First-principles data

Formula  Functional  Remark  Lattice vibrational entropy at room temperature [k_B per atom]  Zero-point energy per atom [meV atom⁻¹]
amorphous In55Zn26W19 oxide  r²SCAN+rVV10  a learned potential made the glass  2.73  63.5